ordered Ba0.8Sr0.2HfO3 (space group No. 166) was studied in DFT-r2SCAN, where its bulk over shear modulus equals 1.59, its longitudinal sound speed equals 6.24 km/s, its transverse sound speed equals 3.65 km/s, its mean sound speed equals 4.05 km/s, its Debye temperature equals 495 K and its minimum lattice thermal conductivity equals 1.3 W/(m K).
Pt2IrV3 (space group No. 74) was studied in DFT-r2SCAN (remark: metallic, and in good metals electrons carry most of the heat), where its bulk over shear modulus equals 1.64, its longitudinal sound speed equals 5.44 km/s, its transverse sound speed equals 3.16 km/s, its mean sound speed equals 3.50 km/s, its Debye temperature equals 433 K and its minimum lattice thermal conductivity equals 1.1 W/(m K).
Within DFT-r2SCAN, SrCs2P2O6 (space group No. 166) is found to have a bulk over shear modulus of 1.94, a longitudinal sound speed of 4.90 km/s, a transverse sound speed of 2.71 km/s, a mean sound speed of 3.02 km/s, a Debye temperature of 345 K and a minimum lattice thermal conductivity of 0.85 W/(m K).
HgAu2F8 (space group P4/mcc) was studied in DFT-r2SCAN, where its bulk over shear modulus equals 1.50, its longitudinal sound speed equals 2.54 km/s, its transverse sound speed equals 1.51 km/s, its mean sound speed equals 1.67 km/s, its Debye temperature equals 198 K and its minimum lattice thermal conductivity equals 0.49 W/(m K).
Ca3P4O13 (space group C2/c) was studied in DFT-r2SCAN, where its bulk over shear modulus equals 2.53, its longitudinal sound speed equals 6.07 km/s, its transverse sound speed equals 3.09 km/s, its mean sound speed equals 3.46 km/s, its Debye temperature equals 446 K and its minimum lattice thermal conductivity equals 1.3 W/(m K).
Zr2FePdBi2 (space group I-42d) was studied in DFT-r2SCAN, where its bulk over shear modulus equals 2.32, its longitudinal sound speed equals 4.42 km/s, its transverse sound speed equals 2.31 km/s, its mean sound speed equals 2.59 km/s, its Debye temperature equals 278 K and its minimum lattice thermal conductivity equals 0.66 W/(m K).
SnErLi (space group No. 186) was studied in DFT-r2SCAN (remark: metallic, and in good metals electrons carry most of the heat), where its bulk over shear modulus equals 1.24, its longitudinal sound speed equals 4.13 km/s, its transverse sound speed equals 2.57 km/s, its mean sound speed equals 2.84 km/s, its Debye temperature equals 299 K and its minimum lattice thermal conductivity equals 0.65 W/(m K).
WCoSr2O6 (space group No. 2) was studied in r2SCAN+U, where its bulk over shear modulus equals 3.42, its longitudinal sound speed equals 5.52 km/s, its transverse sound speed equals 2.53 km/s, its mean sound speed equals 2.85 km/s, its Debye temperature equals 366 K and its minimum lattice thermal conductivity equals 1.1 W/(m K).
SnZnLa2 (space group No. 225) was studied in DFT-r2SCAN (remark: metallic, and in good metals electrons carry most of the heat), where its bulk over shear modulus equals 2.36, its longitudinal sound speed equals 3.57 km/s, its transverse sound speed equals 1.86 km/s, its mean sound speed equals 2.08 km/s, its Debye temperature equals 202 K and its minimum lattice thermal conductivity equals 0.43 W/(m K).
Within r2SCAN+rVV10, C7H4N3OTl (space group No. 2) is found to have a bulk over shear modulus of 2.85, a longitudinal sound speed of 2.78 km/s, a transverse sound speed of 1.36 km/s, a mean sound speed of 1.53 km/s, a Debye temperature of 201 K and a minimum lattice thermal conductivity of 0.60 W/(m K).
Ru10MnNb5B4 (space group No. 83) was studied in DFT-r2SCAN (remark: metallic, and in good metals electrons carry most of the heat), where its bulk over shear modulus equals 1.84, its longitudinal sound speed equals 6.88 km/s, its transverse sound speed equals 3.86 km/s, its mean sound speed equals 4.30 km/s, its Debye temperature equals 544 K and its minimum lattice thermal conductivity equals 1.5 W/(m K).
CaYCr2O8 (space group F222) was studied in r2SCAN+U, where its bulk over shear modulus equals 2.66, its longitudinal sound speed equals 6.67 km/s, its transverse sound speed equals 3.34 km/s, its mean sound speed equals 3.75 km/s, its Debye temperature equals 471 K and its minimum lattice thermal conductivity equals 1.3 W/(m K).